DFT results

We ran r2SCAN+SOC on alpha-Sn (Fd-3m) (remark: The undoped crystal's own electrons and holes change the coefficient by 10 μV/K or more up to 10¹⁹ per cm³ at 300 K, up to 10²⁰ at 600 K and up to 10²⁰ at 900 K, and the second set's often at heavier doping and lower temperature too. Those values, of which some even have their sign reversed, hang on the overlap, and on giving electrons and holes the same relaxation time. r2SCAN can close a real gap. HSE06 gives these bands no gap) and found that its n$_i$ at 300 K is 2.6e+19 cm^-3, its n$_i$ at 600 K is 3.9e+19 cm^-3 and its n$_i$ at 900 K is 5.9e+19 cm^-3.

We ran HSE06+SOC on In$_3$AsTe$_3$ (Cm, #8) and found that its n$_i$ at 300 K is 1.8e+15 cm^-3, its n$_i$ at 600 K is 2.6e+17 cm^-3 and its n$_i$ at 900 K is 1.8e+18 cm^-3.